rhombohedral Ag1 Bi1 Hf2 O6 (R3, no. 146) by r2SCAN -> magnetic moment 0.00 μB/formula unit
trigonal C3 Cu1 Te1 (P-3m1, no. 164) by r2SCAN+rVV10 -> magnetic moment 0.00 μB/formula unit
trigonal Ga2 P1 Se1 (P-3m1, no. 164) by rev-vdW-DF2 -> magnetic moment 0.00 μB/formula unit
orthorhombic B5 Be1 Mg2 Rh1 (Pbam, no. 55) by r2SCAN -> magnetic moment 0.00 μB/formula unit
Fe2IrTcO8 (P2) by r2SCAN -> magnetic moment 0.00 μB/formula unit
rhombohedral C3 Hg2 Ti5 (R-3m, no. 166) by r2SCAN -> magnetic moment 0.00 μB/formula unit
monoclinic Ag1 Cl5 Hg1 Tl1 (C2/c, no. 15) by r2SCAN+rVV10 -> magnetic moment 0.00 μB/formula unit
rhombohedral Al1 Cr2 Ga1 O6 (R3, no. 146) by PBEsol (remark: not the ground state) -> magnetic moment 6.0 μB/formula unit
trigonal F2 Na3 (P-3m1, no. 164) by PBE -> magnetic moment 0.00 μB/formula unit
rhombohedral P3 Ti2 (R-3m, no. 166) by r2SCAN -> magnetic moment 0.00 μB/formula unit
monoclinic H2 Mn3 O16 P4 Sr2 (P2_1/c, no. 14) by r2SCAN+U -> magnetic moment 0.00 μB/formula unit
monoclinic CoPO4·H2O (C2/c, no. 15) by r2SCAN+U -> magnetic moment 0.00 μB/formula unit
cubic As1 Rh1 (P2_13, no. 198) by PBE -> magnetic moment 0.00 μB/formula unit
orthorhombic Bi1 O5 Ru2 (Pnn2, no. 34) by r2SCAN+rVV10 -> magnetic moment 0.00 μB/formula unit
MgMnO2 (P3m1) by HSE06 (remark: another spin order may be lower) -> magnetic moment 5.00 μB/formula unit
rhombohedral Mg1 S3 V2 (R-3c, no. 167) by r2SCAN -> magnetic moment 0.00 μB/formula unit
Y2BC2 (I4/mmm) by r2SCAN+rVV10 -> magnetic moment 0.00 μB/formula unit
tetragonal Ca2 Mn1 O6 Ti1 (P4/mmm, no. 123) by RPBE (remark: not the ground state) -> magnetic moment 3.05 μB/formula unit
tetragonal Ca4 Pd1 (I4/mmm, no. 139) by r2SCAN (remark: the magnetic order is undecided) -> magnetic moment 0.57 μB/formula unit
orthorhombic Nd4 Te3 Zn1 (Cmmm, no. 65) by r2SCAN+rVV10 (remark: 4f moments left out) -> magnetic moment 0.00 μB/formula unit
triclinic Cu3 O16 V4 W1 (P-1, no. 2) by r2SCANh (remark: the magnetic order is undecided) -> magnetic moment 1.00 μB/formula unit
orthorhombic Ge23 Mn1 N24 V72 (Fmm2, no. 42) by PBEsol -> magnetic moment 0.00 μB/formula unit
tetragonal Cu2 Mo1 O4 (P4/nbm, no. 125) by r2SCAN+U -> magnetic moment 0.00 μB/formula unit
NaVSi2O6 (C2/c) by PBE+U -> magnetic moment 0.00 μB/formula unit